DFT results

When Ca2MnSbO6 [P21/m] is calculated with r²SCAN+U, the bulk modulus B0 is 152 GPa.
When CuAgAsP3 [P21/c] is calculated with r²SCAN+rVV10, the bulk modulus B0 is 86 GPa.
We ran r²SCAN+rVV10 on Ca4HfN4 [#2] and found that its bulk modulus B0 is 97 GPa.
When Ca2Ni3CuSiGe [#156] is calculated with DFT (r2SCAN), the bulk modulus B0 is 83 GPa.
Experiment gives BeAlSiO4(OH) (P21/c) a bulk modulus of 159 GPa (euclase, single crystal, isothermal, pressure derivative assumed 4, static compression). We ran revPBE+D3 on euclase (BeAlSiO4(OH)) and found that its bulk modulus B0 is 144 GPa.
We ran DFT (r2SCAN) on KNd(SO4)2 [#14] and found that its bulk modulus B0 is 44 GPa.
As measured, FeCr2O4 (Fd-3m) has a bulk modulus of 203.3 GPa (chromite, spinel, single crystal, 298 K, adiabatic). When spinel FeCr2O4 is calculated with MS2, the bulk modulus B0 is 192 GPa.
When In2Te [#164] is calculated with r²SCAN+rVV10, the bulk modulus B0 is 31 GPa.
We ran PET-OMat-S (machine-learned potential) on Cu12Si5 [R32] and found that its bulk modulus B0 is 132 GPa.
When ZnVP2O7 [P-1] is calculated with r²SCAN+U, the bulk modulus B0 is 82 GPa.
When VCo6Al5 [#65] is calculated with DFT (r2SCAN), the bulk modulus B0 is 184 GPa.
We ran DFT (r2SCAN) on Sc5MgAl6 [#71] and found that its bulk modulus B0 is 78 GPa.
When Rb2AgAuH6 [I4/mmm] is calculated with PET-MAD-S 1.6 (machine-learned potential), the bulk modulus B0 is 19 GPa.
When RuSi [#62] is calculated with DFT (r2SCAN), the bulk modulus B0 is 238 GPa.
When NaFeGe [#59] is calculated with DFT (r2SCAN), the bulk modulus B0 is 39 GPa.
When Sr3MoN4 [Pmn21] is calculated with DFT (r2SCAN), the bulk modulus B0 is 76 GPa.
When Er(SO4)(OH) [#14] is calculated with DFT (r2SCAN), the bulk modulus B0 is 76 GPa.
When BaNiIrSi2 [#119] is calculated with DFT (PBEsol), the bulk modulus B0 is 67 GPa.
When Sc3Zn2Al [P4/mmm] is calculated with DFT (r2SCAN), the bulk modulus B0 is 82 GPa.
When Ca3Au2Si4 [C2/m] is calculated with DFT (r2SCAN), the bulk modulus B0 is 74 GPa.
When La2InSbO7 [Imma] is calculated with DFT (r2SCAN), the bulk modulus B0 is 164 GPa.
We ran DFT (r2SCAN) on SrNiPdSi2 [#119] and found that its bulk modulus B0 is 92 GPa.
When TaAg2Cu [#123] is calculated with PET-OMat-S (machine-learned potential), the bulk modulus B0 is 123 GPa.
We ran PET-MAD-S 1.6 (machine-learned potential) on CuAgHgSnSe4 [#82] and found that its bulk modulus B0 is 52 GPa.